We ran HSE06 on a random alloy of Zn0.875Mg0.125GeP2 (space group I-42d) and found that its energy gap to the conduction band edge at the zone-boundary point k = (0.5, 0.5, 0) is 2.08 eV.